Al vacancy in Al4CO4 [Cmc21] (site 8b at 0.23 0.34 0.79) was studied in r²SCAN with HSE06 band edges (remark: further charges may be stable), where its zero-phonon line (ZPL) for hole capture at q = 0 equals 2.64 eV, its E_rel (h⁺ capture at q = 0) equals 1.46 eV, its mean energy of the phonons coupled to hole capture by a centre of charge 0 equals 79 meV, its HR factor S, lower limit (h⁺ capture, charge state 0) equals 18.5, its classical energy barrier for hole capture by multiphonon emission at charge 0 equals 0.24 eV and its emission maximum assuming radiative hole capture by a center of charge 0 equals 1.18 eV.